First-principles data

CGe5 (P-6m2) by GFN1-xTB (tight binding) -> conventional cell volume (12 atoms) 246.6 Å³
HfTiV4H8 (I-4) by PET-MAD-S 1.6 (machine-learned potential) -> conventional cell volume 214.9 Å³, number of formula units Z 2
zinc-blende TiC (F-43m) by DFT (PBEsol) -> conventional cell volume 102.9 Å³, number of formula units Z 4, volume per atom 12.86 Å³
BaCaMn2O6 (P31c) by r2SCAN meta-GGA -> conventional cell volume 239.8 Å³, number of formula units Z 2
C3Hf2Sn3Ti4 (C2/c) by r2SCAN meta-GGA -> conventional cell volume (Z = 4) 755.0 Å³
MgHfO3 (Pm-3m) by r2SCAN meta-GGA -> conventional cell volume 65.78 Å³, number of formula units Z 1, volume per atom 13.16 Å³
AgIrZn2 (P4/mmm) by r2SCAN meta-GGA -> conventional cell volume (4 atoms) 58.12 Å³, volume per atom 14.53 Å³
Ca3LuRh6Y2 (Cmmm) by r2SCAN meta-GGA -> conventional cell volume 470.4 Å³, number of atoms in the cell 24, volume per atom 19.60 Å³